Crystal	Symmetry	Method	Result
Li2BaSrSb2	P-3m1	r²SCAN+D3(BJ)-ATM	volume of the unit cell (6 atoms) 176.8 Å³; volume per atom 29.47 Å³
C₅H₆ClNO₄S₂	#14	r²SCAN+rVV10	volume of the unit cell (Z = 4) 905.2 Å³
LiGeO₂F	#6	r²SCAN+rVV10	cell volume 262.5 Å³; number of atoms in the cell 30
SnSb₂Se₃S	#6	r²SCAN+rVV10	unit-cell volume (Z = 8) 1514 Å³; volume per atom 27.04 Å³